DFT results

La$_{2}$Rh$_{4}$Sn$_{3}$Sb (space group P$\bar{4}$m2) | r²SCAN | electron occupation of the 5s subshell per tin atom 1.3 | centre of gravity of the occupied Sn 5s states with respect to the Fermi energy -7.94 eV | electron occupation of the 5p subshell per tin atom 2.6 | centre of gravity of the occupied Sn 5p states with respect to the Fermi energy -3.07 eV | electron occupation of the 5s subshell per antimony atom 1.5 | centre of gravity of the occupied Sb 5s states with respect to the Fermi energy -10.24 eV
SiC (carborundum), iron diffusing interstitially, 4H, charge state 0, unpaired electrons: 2 | RPA+ on r2SCAN's orbitals (remark: this method missed its lab check) | migration energy barrier E$_{m}$ within the (0 0 1) plane 2.13 eV